Hf4BN2 in No. 63 / r²SCAN, harmonic / upper bound over lower bound of the lowest forbidden phonon frequency range (DFT-r2SCAN, 1 if there is none) 1.4 / zero-point vibrational energy (ZPVE) from the r2SCAN meta-GGA 53.7 meV per atom / r²SCAN-calculated S_vib at 298 K 172.2 J/(mol K)
wurtzite AlSb in P63mc / r²SCAN, harmonic / upper bound over lower bound of the lowest forbidden phonon frequency range (DFT-r2SCAN, 1 if there is none) 1.88 / zero-point vibrational energy (ZPVE) from the r2SCAN meta-GGA 36.8 meV per atom / r²SCAN-calculated S_vib at 298 K 64.6 J/(mol K); vs experiment: AlSb (cubic, F-43m): standard entropy = 64.9 J/(mol K) (298 K)
Zr3NbC4 in R-3m / r²SCAN, harmonic / upper bound over lower bound of the lowest forbidden phonon frequency range (DFT-r2SCAN, 1 if there is none) 1.36 / zero-point vibrational energy (ZPVE) from the r2SCAN meta-GGA 69.7 meV per atom / r²SCAN-calculated S_vib at 298 K 136.0 J/(mol K)
LiAlO2 in P-4m2, element: Li / r²SCAN, harmonic / upper bound over lower bound of the lowest forbidden phonon frequency range (DFT-r2SCAN, 1 if there is none) 1 / zero-point vibrational energy (ZPVE) from the r2SCAN meta-GGA 89.8 meV per atom / r²SCAN-calculated S_vib at 298 K 46.8 J/(mol K) / lithium phonon band centre ω_av (r2SCAN) 462 cm-1 / mean force constant of Li (r2SCAN) 92 N/m / one-dimensional root-mean-square displacement of lithium at 0 K from r2SCAN 0.0759 Å; vs experiment: LiAlO2 (phase not stated): standard entropy = 53.35 J/(mol K) (298 K)
Y3ZrN4 in No. 12 / r²SCAN, harmonic / upper bound over lower bound of the lowest forbidden phonon frequency range (DFT-r2SCAN, 1 if there is none) 1.08 / zero-point vibrational energy (ZPVE) from the r2SCAN meta-GGA 58.4 meV per atom / r²SCAN-calculated S_vib at 298 K 159.2 J/(mol K)
ZnTi4N3 in P63/mmc / r²SCAN, harmonic / upper bound over lower bound of the lowest forbidden phonon frequency range (DFT-r2SCAN, 1 if there is none) 1.32 / zero-point vibrational energy (ZPVE) from the r2SCAN meta-GGA 66.2 meV per atom / r²SCAN-calculated S_vib at 298 K 148.8 J/(mol K)
Sr3Ga2O6 in No. 139 / r²SCAN, harmonic / upper bound over lower bound of the lowest forbidden phonon frequency range (DFT-r2SCAN, 1 if there is none) 1 / zero-point vibrational energy (ZPVE) from the r2SCAN meta-GGA 54.0 meV per atom / r²SCAN-calculated S_vib at 298 K 254 J/(mol K)
BiGaO3 in No. 161 / r²SCAN, harmonic / upper bound over lower bound of the lowest forbidden phonon frequency range (DFT-r2SCAN, 1 if there is none) 1.16 / zero-point vibrational energy (ZPVE) from the r2SCAN meta-GGA 57.0 meV per atom / r²SCAN-calculated S_vib at 298 K 116.5 J/(mol K)
Ru7Si8 in R3 / r²SCAN, harmonic / upper bound over lower bound of the lowest forbidden phonon frequency range (DFT-r2SCAN, 1 if there is none) 1.11 / zero-point vibrational energy (ZPVE) from the r2SCAN meta-GGA 48.7 meV per atom / r²SCAN-calculated S_vib at 298 K 344 J/(mol K)
Ta4GaC2 in Cmcm / r²SCAN, harmonic / upper bound over lower bound of the lowest forbidden phonon frequency range (DFT-r2SCAN, 1 if there is none) 1.07 / zero-point vibrational energy (ZPVE) from the r2SCAN meta-GGA 53.7 meV per atom / r²SCAN-calculated S_vib at 298 K 181.3 J/(mol K)
pyrochlore Y2Hf2O7 in Fd-3m / r²SCAN, harmonic / upper bound over lower bound of the lowest forbidden phonon frequency range (DFT-r2SCAN, 1 if there is none) 1.08 / zero-point vibrational energy (ZPVE) from the r2SCAN meta-GGA 60.3 meV per atom / r²SCAN-calculated S_vib at 298 K 250 J/(mol K)
cubic BaNbO3 / r²SCAN, harmonic / upper bound over lower bound of the lowest forbidden phonon frequency range (DFT-r2SCAN, 1 if there is none) 1.03 / zero-point vibrational energy (ZPVE) from the r2SCAN meta-GGA 57.3 meV per atom / r²SCAN-calculated S_vib at 298 K 109.0 J/(mol K) / octahedral rotation mode frequency (r2SCAN, negative means imaginary) 171 cm-1
Sr2Ga3 in No. 63 / r²SCAN, harmonic / upper bound over lower bound of the lowest forbidden phonon frequency range (DFT-r2SCAN, 1 if there is none) 1 / zero-point vibrational energy (ZPVE) from the r2SCAN meta-GGA 21.4 meV per atom / r²SCAN-calculated S_vib at 298 K 209.0 J/(mol K)
AcGaN in No. 166 / r²SCAN, harmonic / upper bound over lower bound of the lowest forbidden phonon frequency range (DFT-r2SCAN, 1 if there is none) 1.37 / zero-point vibrational energy (ZPVE) from the r2SCAN meta-GGA 39.5 meV per atom / r²SCAN-calculated S_vib at 298 K 92.7 J/(mol K)
TlIn2F7 in No. 12 / r²SCAN+rVV10, harmonic / upper bound over lower bound of the lowest forbidden phonon frequency range (DFT-r2SCAN, 1 if there is none) 1 / zero-point vibrational energy (ZPVE) from the r2SCAN meta-GGA 44.0 meV per atom / r²SCAN-calculated S_vib at 298 K 302 J/(mol K)
Ti2Pd3 in No. 63 / r²SCAN, harmonic / upper bound over lower bound of the lowest forbidden phonon frequency range (DFT-r2SCAN, 1 if there is none) 1 / zero-point vibrational energy (ZPVE) from the r2SCAN meta-GGA 28.7 meV per atom / r²SCAN-calculated S_vib at 298 K 177.0 J/(mol K)
TaCu3 in No. 129 / r²SCAN, harmonic / upper bound over lower bound of the lowest forbidden phonon frequency range (DFT-r2SCAN, 1 if there is none) 1 / zero-point vibrational energy (ZPVE) from the r2SCAN meta-GGA 29.0 meV per atom / r²SCAN-calculated S_vib at 298 K 139.2 J/(mol K)
LaMnSbO6 in No. 149 / harmonic phonons (r²SCAN, with PBEsol+U's Born charges) / upper bound over lower bound of the lowest forbidden phonon frequency range (DFT-r2SCAN, 1 if there is none) 1.03 / zero-point vibrational energy (ZPVE) from the r2SCAN meta-GGA 70.3 meV per atom / r²SCAN-calculated S_vib at 298 K 167.4 J/(mol K) / r2SCAN harmonic phonon heat capacity at 298 K 166.5 J/(mol K)
Sc2SiBSe in No. 187 / r²SCAN, harmonic / upper bound over lower bound of the lowest forbidden phonon frequency range (DFT-r2SCAN, 1 if there is none) 1.24 / zero-point vibrational energy (ZPVE) from the r2SCAN meta-GGA 54.8 meV per atom / r²SCAN-calculated S_vib at 298 K 108.5 J/(mol K)
antiperovskite La3PbC / r²SCAN, harmonic / upper bound over lower bound of the lowest forbidden phonon frequency range (DFT-r2SCAN, 1 if there is none) 1.12 / zero-point vibrational energy (ZPVE) from the r2SCAN meta-GGA 22.5 meV per atom / r²SCAN-calculated S_vib at 298 K 223.5 J/(mol K)
potassium aurate(III) (KAuO2) in No. 47 / r²SCAN, harmonic / upper bound over lower bound of the lowest forbidden phonon frequency range (DFT-r2SCAN, 1 if there is none) 1.48 / zero-point vibrational energy (ZPVE) from the r2SCAN meta-GGA 53.4 meV per atom / r²SCAN-calculated S_vib at 298 K 107.2 J/(mol K)
ZrRhSb in F-43m / r²SCAN, harmonic / upper bound over lower bound of the lowest forbidden phonon frequency range (DFT-r2SCAN, 1 if there is none) 1 / zero-point vibrational energy (ZPVE) from the r2SCAN meta-GGA 30.7 meV per atom / r²SCAN-calculated S_vib at 298 K 97.8 J/(mol K)
TlMnF3 in Pm-3m, element: Tl / harmonic phonons (r²SCAN, with PBEsol+U's Born charges) / upper bound over lower bound of the lowest forbidden phonon frequency range (DFT-r2SCAN, 1 if there is none) 1.04 / zero-point vibrational energy (ZPVE) from the r2SCAN meta-GGA 32.7 meV per atom / r²SCAN-calculated S_vib at 298 K 181.5 J/(mol K) / r2SCAN harmonic phonon heat capacity at 298 K 115.0 J/(mol K) / thallium phonon band centre ω_av (r2SCAN) 47 cm-1 / mean force constant of Tl (r2SCAN) 33 N/m
Ta3Co3GaSiAs in No. 21 / r²SCAN, harmonic / upper bound over lower bound of the lowest forbidden phonon frequency range (DFT-r2SCAN, 1 if there is none) 1.04 / zero-point vibrational energy (ZPVE) from the r2SCAN meta-GGA 41.3 meV per atom / r²SCAN-calculated S_vib at 298 K 239.4 J/(mol K)
ZrNi5 in P6/mmm / r²SCAN, harmonic / upper bound over lower bound of the lowest forbidden phonon frequency range (DFT-r2SCAN, 1 if there is none) 1 / zero-point vibrational energy (ZPVE) from the r2SCAN meta-GGA 36.7 meV per atom / r²SCAN-calculated S_vib at 298 K 179.4 J/(mol K)
ScNiGe in Pnma / r²SCAN, harmonic / upper bound over lower bound of the lowest forbidden phonon frequency range (DFT-r2SCAN, 1 if there is none) 1 / zero-point vibrational energy (ZPVE) from the r2SCAN meta-GGA 34.3 meV per atom / r²SCAN-calculated S_vib at 298 K 90.9 J/(mol K)
BaSiO3 in R-3m, element: Si / r²SCAN, harmonic / upper bound over lower bound of the lowest forbidden phonon frequency range (DFT-r2SCAN, 1 if there is none) 1 / zero-point vibrational energy (ZPVE) from the r2SCAN meta-GGA 73.4 meV per atom / r²SCAN-calculated S_vib at 298 K 88.5 J/(mol K) / silicon phonon band centre ω_av (r2SCAN) 455 cm-1 / mean force constant of Si (r2SCAN) 408 N/m / one-dimensional root-mean-square displacement of silicon at 0 K from r2SCAN 0.0415 Å; vs experiment: BaSiO3 (P212121): standard entropy = 109.6 J/(mol K) (298 K)
Cu2AlBS4 in No. 82 / r²SCAN, harmonic / upper bound over lower bound of the lowest forbidden phonon frequency range (DFT-r2SCAN, 1 if there is none) 1.18 / zero-point vibrational energy (ZPVE) from the r2SCAN meta-GGA 55.0 meV per atom / r²SCAN-calculated S_vib at 298 K 188.0 J/(mol K)
Ta2V3Si3 in No. 108 / r²SCAN, harmonic / upper bound over lower bound of the lowest forbidden phonon frequency range (DFT-r2SCAN, 1 if there is none) 1.14 / zero-point vibrational energy (ZPVE) from the r2SCAN meta-GGA 50.4 meV per atom / r²SCAN-calculated S_vib at 298 K 184.8 J/(mol K)
Ca3Pt2 in No. 148 / r²SCAN, harmonic / upper bound over lower bound of the lowest forbidden phonon frequency range (DFT-r2SCAN, 1 if there is none) 1.33 / zero-point vibrational energy (ZPVE) from the r2SCAN meta-GGA 23.6 meV per atom / r²SCAN-calculated S_vib at 298 K 205.0 J/(mol K)
Sc6Te3Se2 in No. 12 / r²SCAN, harmonic / upper bound over lower bound of the lowest forbidden phonon frequency range (DFT-r2SCAN, 1 if there is none) 1.06 / zero-point vibrational energy (ZPVE) from the r2SCAN meta-GGA 27.2 meV per atom / r²SCAN-calculated S_vib at 298 K 410 J/(mol K)
Mn2FeB2 in No. 127 / r²SCAN, harmonic / upper bound over lower bound of the lowest forbidden phonon frequency range (DFT-r2SCAN, 1 if there is none) 1.5 / zero-point vibrational energy (ZPVE) from the r2SCAN meta-GGA 68.4 meV per atom / r²SCAN-calculated S_vib at 298 K 83.0 J/(mol K)